When Sr3Cu4Zn4 (space group Immm) is calculated with r2SCAN, the elastic tensor component C11 is 67.6 GPa, the elastic tensor component C12 is 31.6 GPa, the elastic tensor component C13 is 44.8 GPa, the elastic tensor component C22 is 82.9 GPa, the elastic tensor component C23 is 51.2 GPa and the elastic tensor component C33 is 75.3 GPa.
When Nb14WIn (space group P4/mmm) is calculated with r2SCAN, the elastic tensor component C11 is 255 GPa, the elastic tensor component C12 is 136 GPa, the elastic tensor component C13 is 136 GPa, the elastic tensor component C33 is 256 GPa, the elastic tensor component C44 is 22.3 GPa and the elastic tensor component C66 is 21.6 GPa.